According to DFT (r2SCAN), TaPd₉Zn₂ (space group P4/mmm, no. 123) has a colour CIELAB (L*) of 85, a colour CIELAB (a*) of -3, a colour CIELAB (b*) of 4 and a colour CIELAB (C*) of 5.

According to DFT (r2SCAN), BaMg₂RhGa (space group P4/mmm, no. 123) has a colour CIELAB (L*) of 71, a colour CIELAB (a*) of 0.00, a colour CIELAB (b*) of -6 and a colour CIELAB (C*) of 6.

According to DFT (r2SCAN), ThRu2 (space group Fd-3m) has a colour CIELAB (L*) of 81, a colour CIELAB (a*) of 1, a colour CIELAB (b*) of 1 and a colour CIELAB (C*) of 2.

At the DFT (r2SCAN) level, Ca₃Ni₂Rh₂As₄ (space group P3̄m1, no. 164) shows a colour CIELAB (L*) of 75, a colour CIELAB (a*) of -10, a colour CIELAB (b*) of 7 and a colour CIELAB (C*) of 12.

According to DFT (r2SCAN), Rh9Ir2Cu (space group P4/mmm) has a colour CIELAB (L*) of 92, a colour CIELAB (a*) of 0.00, a colour CIELAB (b*) of 3 and a colour CIELAB (C*) of 3.

At the DFT (r2SCAN) level, ThCu₂In (space group P6₃/mmc, no. 194) shows a colour CIELAB (L*) of 80, a colour CIELAB (a*) of 6, a colour CIELAB (b*) of 5 and a colour CIELAB (C*) of 7.

According to DFT (r2SCAN), CaLaIr2Al (space group Imm2) has a colour CIELAB (L*) of 73, a colour CIELAB (a*) of 3, a colour CIELAB (b*) of 2 and a colour CIELAB (C*) of 4.

At the DFT (r2SCAN) level, Ba₂MgAl₇ (space group P4̄m2, no. 115) shows a colour CIELAB (L*) of 82, a colour CIELAB (a*) of 1, a colour CIELAB (b*) of -3 and a colour CIELAB (C*) of 3.

According to DFT (r2SCAN), Mg₄Pt₃ (space group R3̄m, no. 166) has a colour CIELAB (L*) of 84, a colour CIELAB (a*) of 2, a colour CIELAB (b*) of 1 and a colour CIELAB (C*) of 2.

At the DFT (r2SCAN) level, YTh₂B₆C₃ (space group P6/mmm, no. 191) shows a colour CIELAB (L*) of 70, a colour CIELAB (a*) of -1, a colour CIELAB (b*) of 2 and a colour CIELAB (C*) of 2.

According to DFT (r2SCAN), Nb₅GaGe₂ (space group I4/mcm, no. 140) has a colour CIELAB (L*) of 76, a colour CIELAB (a*) of 1, a colour CIELAB (b*) of 1 and a colour CIELAB (C*) of 2.

At the DFT (r2SCAN) level, Ti₂Ni₉Ga (space group P4/mmm, no. 123) shows a colour CIELAB (L*) of 85, a colour CIELAB (a*) of 1, a colour CIELAB (b*) of 1 and a colour CIELAB (C*) of 2.

At the DFT (r2SCAN) level, CuP (space group Cmcm) shows a colour CIELAB (L*) of 67, a colour CIELAB (a*) of -3, a colour CIELAB (b*) of -4 and a colour CIELAB (C*) of 5.

According to DFT (r2SCAN), Hf2PtP (space group P21/m) has a colour CIELAB (L*) of 72, a colour CIELAB (a*) of 0.00, a colour CIELAB (b*) of 2 and a colour CIELAB (C*) of 2.

At the DFT (r2SCAN) level, EuRuRhGe₂ (space group I4̄m2, no. 119) shows a colour CIELAB (L*) of 74, a colour CIELAB (a*) of 0.00, a colour CIELAB (b*) of 3 and a colour CIELAB (C*) of 3.

According to DFT (r2SCAN), Li₂BaAl₂Ge₂ (space group R3̄m, no. 166) has a colour CIELAB (L*) of 77, a colour CIELAB (a*) of 0.00, a colour CIELAB (b*) of 3 and a colour CIELAB (C*) of 3.

According to r²SCAN+U, Ba₂CeFeO₆ (space group Fm3̄m, no. 225) has a colour CIELAB (L*) of 49, a colour CIELAB (a*) of -6, a colour CIELAB (b*) of -8 and a colour CIELAB (C*) of 10.

According to DFT (r2SCAN), Ta3V3B4 (space group Amm2) has a colour CIELAB (L*) of 77, a colour CIELAB (a*) of 1, a colour CIELAB (b*) of 3 and a colour CIELAB (C*) of 3.

According to DFT (r2SCAN), Zr₂PN (space group P6₃/mmc, no. 194) has a colour CIELAB (L*) of 77, a colour CIELAB (a*) of 3, a colour CIELAB (b*) of -1 and a colour CIELAB (C*) of 3.

At the DFT (r2SCAN) level, ScMn₆Ge₆ (space group P6/mmm, no. 191) shows a colour CIELAB (L*) of 76, a colour CIELAB (a*) of 6, a colour CIELAB (b*) of 3 and a colour CIELAB (C*) of 6.

According to DFT (r2SCAN), Sr₂Pt₄InAs₃ (space group P4̄m2, no. 115) has a colour CIELAB (L*) of 75, a colour CIELAB (a*) of -2, a colour CIELAB (b*) of 13 and a colour CIELAB (C*) of 13.

According to DFT (r2SCAN), Y2AgAu (space group P4/mmm) has a colour CIELAB (L*) of 70, a colour CIELAB (a*) of 6, a colour CIELAB (b*) of 19 and a colour CIELAB (C*) of 20.

According to DFT (r2SCAN), CuAg4 (space group P4/nmm) has a colour CIELAB (L*) of 95, a colour CIELAB (a*) of -1, a colour CIELAB (b*) of 11 and a colour CIELAB (C*) of 11.

According to DFT (r2SCAN), CoAuSe₄ (space group P2/m, no. 10) has a colour CIELAB (L*) of 76, a colour CIELAB (a*) of -1, a colour CIELAB (b*) of 3 and a colour CIELAB (C*) of 4.

At the DFT (r2SCAN) level, La2Pd2SiP (space group P-6m2) shows a colour CIELAB (L*) of 67, a colour CIELAB (a*) of 10, a colour CIELAB (b*) of 0.00 and a colour CIELAB (C*) of 10.

According to DFT (r2SCAN), SrAgIn₅ (space group P4/mmm, no. 123) has a colour CIELAB (L*) of 90, a colour CIELAB (a*) of 0.00, a colour CIELAB (b*) of 3 and a colour CIELAB (C*) of 3.

According to DFT (r2SCAN), Ca₃Ag₂Zn₄ (space group C2/m, no. 12) has a colour CIELAB (L*) of 87, a colour CIELAB (a*) of -2, a colour CIELAB (b*) of 6 and a colour CIELAB (C*) of 6.

At the DFT (r2SCAN) level, Ca5Al2 (space group Ibam) shows a colour CIELAB (L*) of 82, a colour CIELAB (a*) of -2, a colour CIELAB (b*) of 2 and a colour CIELAB (C*) of 3.

According to DFT (r2SCAN), Y₂ZnIn₃ (space group Pmm2, no. 25) has a colour CIELAB (L*) of 79, a colour CIELAB (a*) of -2, a colour CIELAB (b*) of 1 and a colour CIELAB (C*) of 3.

According to DFT (r2SCAN), NbRhSb (space group F4̄3m, no. 216) has a colour CIELAB (L*) of 74, a colour CIELAB (a*) of -3, a colour CIELAB (b*) of -10 and a colour CIELAB (C*) of 10.

According to DFT (r2SCAN), Zr4Ni2Ga5 (space group P2/m) has a colour CIELAB (L*) of 78, a colour CIELAB (a*) of 0.00, a colour CIELAB (b*) of 1 and a colour CIELAB (C*) of 1.

At the DFT (r2SCAN) level, PaCoAu (space group Cmcm) shows a colour CIELAB (L*) of 78, a colour CIELAB (a*) of -1, a colour CIELAB (b*) of -1 and a colour CIELAB (C*) of 1.